DFT results

Task: estimate the r2SCAN+rVV10 result for tetragonal MoCo4Ta5 (No. 123).
Answer: electronic DOS in a window of about ±0.2 eV centered on the Fermi energy 1.030 states/eV per atom

Task: estimate the r2SCAN+rVV10 result for trigonal Sc2H2BrCl3 (No. 156).
Answer: principal component of the electric field gradient at the bromine site 8.13 ×10²¹ V/m², electric field gradient asymmetry η at the bromine nucleus 0.00, magnitude of CQ(Br) 60.7 MHz and maximum bromine nuclear quadrupole resonance (NQR) frequency 30.4 MHz

Q: What does DFT (r2SCAN) give for the interface between Nb and 4H-SiC(000-1)?
A: The interfacial energy γ is 0.58 J/m2.

Q: What does DFT (r2SCAN) give for a V(Ga)[0] center (5-fold site) in tetragonal Ga3Ni4Y2Si (No. 115) (30-atom supercell, referenced to the pure elements)?
A: The formation energy is 2.6 eV.

Task: estimate the r2SCAN+U result for monoclinic CoCaTeO5 (No. 15).
Answer: logarithmic volume derivative of the magnetic moment 0.02 and bulk modulus of elasticity 63.5 GPa

Q: What does r2SCAN+U give for rhombohedral Ti3Bi4O12 (No. 148)?
A: The highest zone-centre vibrational wavenumber excluding the longitudinal-optical (LO) shift is 766 cm^-1.

Task: estimate the DFT (r2SCAN) result for cubic Zn3RuSr (No. 221).
Answer: V/N 22 Å3/atom

Task: estimate the hybrid DFT (HSE06) result for cubic BaB6 (No. 221) (geometry: r2SCAN).
Answer: calculated electronic band gap 0.4 eV

Q: What does DFT (r2SCAN) give for the (11-20) surface of Mg2Ti3O8 (P63mc)?
A: The specific surface energy is 1.4 J/m2.

Q: What does DFT (r2SCAN) give for the (11-21) surface of ScRhAs (P-62m) (ending in RhAs over Sc)?
A: The workfunction is 4.0 eV.

Q: What does Meep, on r2SCAN give for orthorhombic Sn2PtMg (No. 63)?
A: The WGP extinction ratio at λ = 193 nm is 13.6 dB and the transmittance of the wire-grid polarizer at 193 nm is 29 %.

Q: What does DFT (r2SCAN) give for Au2GaGe (R3m)?
A: The unscreened Drude plasma energy is 7.64 eV, the minimum unscreened plasma energy over polarizations is 7.39 eV, the ħω of the lowest plasmon is 11.35 eV, the plasmonic quality factor −ε1/ε2 at 633 nm is 1.5, the solar absorptance of an opaque sample is 19 % and the light transmittance τv of a 10 nm layer is 18 %.

Task: estimate the MACE-MPA-0 (machine-learned potential) result for CaCu2SiSe4 (I-42m).
Answer: lowest zone-center optical phonon frequency (negative if imaginary) 38.31 cm^-1

Task: estimate the r2SCAN with HSE06 band edges result for an Al(Sc) center in zircon-type ScPO4 (remark: further charges may be stable).
Answer: (+1/0) thermodynamic transition level above the valence band edge 0.77 eV and (+1/0) thermodynamic transition level below the conduction band edge 5.93 eV

Q: What does DFT (r2SCAN) give for cubic K3SbO3 (No. 198)?
A: The formation enthalpy is -1.7 eV/atom.

Q: What does DFT (r2SCAN) give for tetragonal Hg2SiTe4 (No. 121)?
A: The formation enthalpy is -0.2 eV/atom.